Computed values

Task: estimate the r²SCAN + spin-orbit coupling result for electrons in Ga4GeSb2Te (I-42m) (remark: The undoped crystal's own electrons and holes change the coefficient by 10 μV/K or more up to 10¹⁸ per cm³ at 600 K and up to 10¹⁹ at 900 K, and the second set's often at heavier doping and lower temperature too. Those values hang on the gap, and on giving electrons and holes the same relaxation time. r2SCAN usually makes a gap too narrow. HSE06 gives these bands a gap of 0.74 eV).
Answer: Seebeck coefficient S at T = 900 K and doping concentration 1e+18 cm⁻³ -204 μV K⁻¹, Seebeck coefficient S at T = 900 K and doping concentration 1e+19 cm⁻³ -289 μV K⁻¹ and Seebeck coefficient S at T = 900 K and doping concentration 1e+20 cm⁻³ -159 μV K⁻¹

Task: estimate the r2SCAN result for Sr<sub>3</sub>BO<sub>3</sub>P (P6<sub>3</sub>/mmc, no. 194).
Answer: rms atomic displacement of strontium per Cartesian direction at 0 K 0.042 Å, rms atomic displacement of boron per Cartesian direction at 0 K 0.053 Å, rms atomic displacement of phosphorus per Cartesian direction at 0 K 0.056 Å and rms atomic displacement of oxygen per Cartesian direction at 0 K 0.059 Å

Experiment gives Cu3Zn (phase not stated) a formation enthalpy of -30.1 kJ/mol (298 K).
Task: estimate the PBEsol result for Cu3Zn (Pmm2).
Answer: E<sub>form</sub> -0.06 eV/atom

Q: What does r2SCAN give for SrAg2Zn3 (P6/mmm)?
A: The stiffness matrix element C<sub>11</sub> is 97.9 GPa, the stiffness matrix element C<sub>12</sub> is 44.7 GPa, the stiffness matrix element C<sub>13</sub> is 51.0 GPa, the stiffness matrix element C<sub>33</sub> is 129 GPa and the stiffness matrix element C<sub>44</sub> is 26.7 GPa.

Task: estimate the r²SCAN+rVV10 result for a (001)-oriented surface of ordered Zr<sub>0.75</sub>Ti<sub>0.25</sub>O<sub>2</sub> (P2<sub>1</sub>, no. 4).
Answer: surface energy per unit area 1.68 J/m^2

Task: estimate the r2SCAN result for NaCr5Se8 (C2/m).
Answer: volume 21.5 Å3/atom

Q: What does r2SCAN give for Ba8PdIn2 (C2/m)?
A: The net magnetic moment μ is 0.00 μB per atom.

Task: estimate the HSE06 + spin-orbit coupling result for InScTe<sub>3</sub> (Cmc2<sub>1</sub>, no. 36).
Answer: Seebeck coefficient at zero doping and T = 600 K -13 μV K⁻¹ and Seebeck coefficient at zero doping and T = 900 K -20 μV K⁻¹

Task: estimate the r²SCAN + spin-orbit coupling result for p-type carriers in TaGaBa<sub>2</sub>O<sub>6</sub> (Fm-3m, no. 225).
Answer: peak relaxation-time-normalized power factor at 300 K 36 ×10¹⁰ W/(m K² s), peak relaxation-time-normalized power factor at 600 K 62 ×10¹⁰ W/(m K² s) and peak relaxation-time-normalized power factor at 900 K 75 ×10¹⁰ W/(m K² s)

Q: What does r²SCAN+rVV10 give for C<sub>13</sub>H<sub>19</sub>N<sub>3</sub>O<sub>2</sub> (P2<sub>1</sub>, no. 4)?
A: The hole mass along the b-axis is 13 m_0 and the hole mass along the a-axis is 16 m_0.

Q: What does r2SCAN give for Zn3Ta2O8 (C2/c) (remark: without LO-TO splitting)?
A: The top zone-centre optical mode is 823 cm⁻¹.

Task: estimate the r²SCAN+rVV10 result for BiCa<sub>4</sub>S<sub>2</sub> (Cmcm, no. 63).
Answer: electric field gradient V<sub>zz</sub> at Bi -35.8 ×10²¹ V/m², Bi quadrupolar asymmetry parameter η<sub>Q</sub> 0.34, size of the Bi NMR quadrupolar coupling C<sub>Q</sub> 366 MHz, max. NQR freq. (Bi) 60.4 MHz, electric field gradient V<sub>zz</sub> at S 1.73 ×10²¹ V/m² and S quadrupolar asymmetry parameter η<sub>Q</sub> 0.27

Q: What does r²SCAN+rVV10 give for C<sub>23</sub>H<sub>18</sub>Ag<sub>2</sub>N<sub>12</sub> (P1, no. 1)?
A: The ΔE<sub>hull</sub> is 310 meV/atom, the cohesive energy of the solid is 5.01 eV/atom and the mass per unit volume is 1.79 g/cm^3.

When Tb (P63/mmc) is measured, the bulk modulus is 39.9 GPa (298 K, isothermal).
Q: What does r2SCAN give for Sm-type terbium?
A: The bulk modulus K is 39 GPa.

Q: What does r²SCAN+rVV10 give for Zr<sub>2</sub>At<sub>5</sub>Cl (Amm2, no. 38)?
A: The electric field gradient V<sub>zz</sub> at Zr is -11.6 ×10²¹ V/m², the Zr quadrupolar asymmetry parameter η<sub>Q</sub> is 0.07, the size of the Zr NMR quadrupolar coupling C<sub>Q</sub> is 49.2 MHz, the max. NQR freq. (Zr) is 14.8 MHz, the electric field gradient V<sub>zz</sub> at Cl is -3.90 ×10²¹ V/m² and the Cl quadrupolar asymmetry parameter η<sub>Q</sub> is 0.33.

Q: What does r2SCAN give for Al<sub>11</sub>Re<sub>4</sub> (P-1, no. 2)?
A: The stiffness matrix element C<sub>44</sub> is 99.3 GPa, the stiffness matrix element C<sub>55</sub> is 107 GPa, the stiffness matrix element C<sub>66</sub> is 94.7 GPa, the stiffness matrix element C<sub>14</sub> is -20.9 GPa, the stiffness matrix element C<sub>15</sub> is 11.1 GPa and the stiffness matrix element C<sub>16</sub> is 46.8 GPa.

Q: What does r2SCAN give for HfCd<sub>2</sub>Na<sub>3</sub>O<sub>6</sub> (C2/m, no. 12)?
A: The volume is 12.7 Å3/atom.

Q: What does r2SCAN give for AlY<sub>2</sub> (Pnma, no. 62)?
A: The 4d orbital population per Y atom (occupied states) is 2.0, the barycentre of the filled part of the Y 4d band referenced to the Fermi energy is -1.46 eV, the 3p orbital population per Al atom (occupied states) is 2.5 and the barycentre of the filled part of the Al 3p band referenced to the Fermi energy is -1.72 eV.

Q: What does PBEsol give for Hg<sub>2</sub>ZnCd<sub>3</sub>O<sub>6</sub> (C2/c, no. 15)?
A: The volume is 14.4 Å3/atom.

Task: estimate the LDA result for wurtzite GaAs (P63mc).
Answer: lowest optical phonon frequency at Γ (imaginary shown as negative) 53.99 cm⁻¹

Task: estimate the r2SCAN result for NbRuRhAu (Pmmm).
Answer: bulk modulus K 249 GPa

Task: estimate the r2SCAN result for CoPt3 (Pm-3m) (+3% biaxial strain in the (001) plane, other dimensions held).
Answer: lowest optical phonon frequency at Γ (imaginary shown as negative) 92.83 cm⁻¹

Q: What does r2SCAN give for LaZn2Ga2 (I4/mmm)?
A: The real dielectric function ε<sub>1</sub>(633 nm) is -4.5 and the ε<sub>2</sub> at 633 nm is 26.

Task: estimate the HSE06 result for Co2Cu2Al (R-3m).
Answer: calculated band gap 0.00 eV

Task: estimate the r²SCAN, from the optical spectrum result for Ir<sub>3</sub>ScB<sub>2</sub> (P6/mmm, no. 191).
Answer: intraband plasma frequency 3.96 eV

Task: estimate the MACE-MPA-0 (machine-learned potential) result for CoYGe (P6<sub>3</sub>/mmc, no. 194) (remark: without LO-TO splitting).
Answer: top zone-centre optical mode 234 cm⁻¹

Q: What does r2SCAN give for Ga<sub>4</sub>Ag<sub>2</sub>Ca (C2/m, no. 12)?
A: The density of states at the Fermi energy is 0.35 per eV per atom.

Q: What does r²SCAN+rVV10 give for C<sub>17</sub>H<sub>14</sub>ClFN<sub>2</sub>O (P-1, no. 2)?
A: The ΔE<sub>hull</sub> is 278 meV/atom, the cohesive energy of the solid is 5.08 eV/atom and the mass per unit volume is 1.49 g/cm^3.

Task: estimate the r²SCAN+U result for VBa<sub>2</sub>O<sub>4</sub> (P2<sub>1</sub>/c, no. 14).
Answer: absolute difference between majority- and minority-spin VBM energies 2.99 eV and spin splitting between the conduction band edges 0.59 eV

Task: estimate the r²SCAN+rVV10 result for TcI<sub>4</sub> (technetium tetraiodide) (P2/c, no. 13).
Answer: electric field gradient V<sub>zz</sub> at Tc 2.18 ×10²¹ V/m², Tc quadrupolar asymmetry parameter η<sub>Q</sub> 0.15, size of the Tc NMR quadrupolar coupling C<sub>Q</sub> 6.79 MHz and max. NQR freq. (Tc) 1.13 MHz

Task: estimate the r²SCAN+rVV10 with HSE06 band edges result for nitrogen at the selenium position in InCd<sub>2</sub>AgSe<sub>4</sub> (I-42m, no. 121) (remark: further charges may be stable).
Answer: number of unpaired electrons (q = 0) 1 and number of unpaired electrons (q = -1) 0.00

Task: estimate the r2SCAN result for AuCa<sub>2</sub>Si<sub>3</sub> (Fmmm, no. 69).
Answer: modulus of elasticity in shear 54.5 GPa, Young's modulus of elasticity 132 GPa, Poisson's ratio σ 0.21, mass per unit volume 4.71 g/cm^3, bulk modulus B 70.1 GPa and universal anisotropy index A^U 0.98